Simulation summary

* Ni3Sc2 (Cmce, No. 64): DFT-LDA unit cell volume 281.0 Å³, number of formula units Z 4
* AlInN2 (P-6m2, No. 187): DFT (PBE) cell volume 51.82 Å³, number of formula units Z 1
* Al4NiLa (Cmcm, No. 63): DFT (PBE) unit cell volume (24 atoms) 445.9 Å³
* simple cubic elemental antimony: r2SCAN+D3(BJ) unit cell volume (1 atom) 28.79 Å³
* MoCrF7 (P21/c, No. 14): r2SCAN+U+rVV10 unit cell volume (36 atoms) 444.2 Å³
* GeSiCSn (Cm, No. 8): PET-MAD-S 1.6 (machine-learned potential) volume of the conventional unit cell (16 atoms) 292.2 Å³
* PdIr2Si2 (P4/mbm, No. 127): SevenNet-0 (machine-learned potential) unit cell volume (Z = 2) 140.7 Å³, volume per atom 14.07 Å³
* AgLuSe2 (R-3m, No. 166): r2SCAN+rVV10 volume of the conventional unit cell (hexagonal axes) 276.7 Å³, number of formula units Z 3
* Bi2Po2Te (R3m): r2SCAN+rVV10 unit cell volume (hexagonal axes, 15 atoms) 543.1 Å³
* GaInS2 (C2/c, No. 15): PET-OMat-S+D3(BJ) (machine-learned potential) volume of the unit cell 370.1 Å³, number of formula units Z 4, volume per atom 23.13 Å³
* Ga2BN2Sb (P3m1, No. 156): rev-vdW-DF2 unit-cell volume (Z = 2) 170.0 Å³
* LaAg2Sn2 (I4/mmm): DFT-LDA unit cell volume (Z = 2) 231.1 Å³